[r2SCAN] InPtSc (space group P6̄2m): electronic density of states at the Fermi level N(EF) = 0.75 per eV per atom
[r2SCAN] O₁₂Re₂Sr₄Zn (space group R3̄m): ΔE_hull = 7 meV per atom, cohesion energy = 5.54 eV per atom, density ρ = 6.83 g/cm3, formation energy E_f calculated with spin–orbit coupling (SOC) = -2.486 eV per atom
[r2SCAN] Sm2O2Se (space group P-3m1): Bader volume averaged over Sm sites = 16.4 Å^3, Bader volume averaged over O sites = 14.8 Å^3, Bader volume averaged over Se sites = 30.8 Å^3
[r2SCAN] Ni₃PS (space group P2₁/m): enthalpy of formation = -0.44 eV per atom
[PET-OMAD-S (machine-learned potential)] MgGeP2 (space group I-42d): lowest optical phonon frequency at Γ (imaginary shown as negative) = 96.75 cm-1
[optB88-vdW] O₄TaTi (space group P2/c): enthalpy of formation = -3.24 eV per atom
[r2SCAN] AlAsHf₄N₂ (space group P6̄m2): electronic density of states at the Fermi level N(EF) = 0.30 per eV per atom
[r2SCAN] w-BN (space group P63mc), at 300 K: median mean free path (MFP) of heat-conducting phonons = 270 nm, median phonon group velocity (heat-carrying modes) = 9.8 km/s, median relaxation time τ of the heat carriers = 24 ps